DFT results

PBE+D3(BJ) run on NbMoS₂Se₂ (P3m1) finished: unit cell volume = 115.3 Å³, number of atoms in the cell = 6
SCAN run on cubic Li₃Sb finished: unit cell volume (16 atoms) = 280.2 Å³
PET-OMAD-S (machine-learned potential) run on In2Ga2As3P (C2) finished: unit cell volume = 393.7 Å³, number of formula units Z = 2
r2SCAN meta-GGA run on Ca-Pd-Au compound Ca₄Pd₇Au₆ (Im3̄m) finished: unit cell volume = 646.7 Å³, number of atoms in the cell = 34, volume per atom = 19.02 Å³
r2SCAN meta-GGA run on lead titanium tin oxide (Pb₂TiSnO₆) (P4/mmm) finished: unit cell volume (10 atoms) = 129.3 Å³
r2SCAN+rVV10 run on CdAu₂SiTe₄ (I4̄2m) finished: unit cell volume = 486.1 Å³, number of formula units Z = 2
optB88-vdW run on rock-salt AlSb (Fm3̄m) finished: unit cell volume = 198.3 Å³, number of atoms in the cell = 8
r2SCAN meta-GGA run on MnNiTi2O6 (R3) (remark: not the ground state) finished: unit cell volume (hexagonal axes) = 311.2 Å³, number of atoms in the cell = 30, volume per atom = 10.37 Å³
optB88-vdW run on Sb₂AlP₂As (P3m1) (remark: doubtful: it relaxed to a cell whose proportions differ from the given one's by over 8%) finished: unit cell volume (Z = 1) = 180.3 Å³
optB86b-vdW run on Cu (Fm3̄m) finished: unit cell volume = 46.65 Å³, number of atoms in the cell = 4, volume per atom = 11.66 Å³
PET-MAD-S 1.6 (machine-learned potential) run on Nb5Sn (Cmmm) finished: unit cell volume = 223.4 Å³, number of formula units Z = 2
DFT (PBE) run on Hg3NF3 (Pm-3m) finished: unit cell volume = 115.2 Å³, number of formula units Z = 1, volume per atom = 16.46 Å³
r2SCAN+U run on B8 MgO finished: unit cell volume = 37.68 Å³, number of formula units Z = 2
DFT (PBEsol) run on FeAl2 (Fddd) finished: unit cell volume (Z = 8) = 301.3 Å³
r2SCAN meta-GGA run on thulium cobalt germanide (TmCo₂Ge₂) (I4/mmm) finished: unit cell volume = 152.9 Å³, number of atoms in the cell = 10
EAM (force field) run on FeCoNi (P3m1) finished: unit cell volume (Z = 1) = 33.51 Å³
DFT-LDA run on cubic CsPbBr₃ (Pm3̄m) finished: unit cell volume (Z = 1) = 190.6 Å³
r2SCAN meta-GGA run on Ba-Y-Zn compound BaYZn (P4/mmm) finished: unit cell volume (Z = 2) = 200.4 Å³, volume per atom = 33.39 Å³
DFT-LDA run on lanthanum sulfide (LaS₂) (C2/m) finished: unit cell volume = 294.9 Å³, number of formula units Z = 4
r2SCAN meta-GGA run on niobium fluoride (NbF) (P3₁) finished: unit cell volume (Z = 12) = 373.4 Å³
r2SCAN meta-GGA run on CaLaScHfO₆ (P2₁) finished: unit cell volume = 261.4 Å³, number of formula units Z = 2
rSCAN run on titanium germanide (TiGe₂) (I4/mmm) finished: unit cell volume (6 atoms) = 96.24 Å³, volume per atom = 16.04 Å³
DFT (PBE) run on strontium scandium niobium oxide (Sr₂ScNbO₆) (P4/mmm) finished: unit cell volume (Z = 1) = 137.1 Å³
r2SCAN+U run on cesium copper oxide (CsCuO) (I4₁/acd) finished: unit cell volume = 2429 Å³, number of atoms in the cell = 96, volume per atom = 25.30 Å³